{"formula": "gallium monotelluride", "sg": "No. 160", "xc": "r2SCAN+rVV10", "B/G": 1.52, "longitudinal sound velocity vL [km/s]": 3.02, "transverse sound velocity [km/s]": 1.79, "average elastic wave velocity vm [km/s]": 1.98, "characteristic Debye temperature Θ [K]": 189, "minimum lattice thermal conductivity [W/(m K)]": 0.38, "expt.": "GaTe (monoclinic, C2/m): Debye temperature = 158 K"}
{"formula": "Fe2Rh3", "sg": "I4/mmm", "xc": "DFT (r2SCAN)", "remark": "metallic, and in good metals electrons carry most of the heat", "B/G": 2.18, "longitudinal sound velocity vL [km/s]": 5.87, "transverse sound velocity [km/s]": 3.13, "average elastic wave velocity vm [km/s]": 3.50, "characteristic Debye temperature Θ [K]": 436, "minimum lattice thermal conductivity [W/(m K)]": 1.2}